Simulation summary

formula & symmetry & theory & shear modulus G [GPa] & tensile modulus [GPa] & Poisson's ratio & ρ [g/cc] & bulk modulus B [GPa] & universal anisotropy index A^U \\
\hline
FeNb2 & #140 & r2SCAN & 54.0 & 147 & 0.36 & 8.40 & 178 & 0.08 \\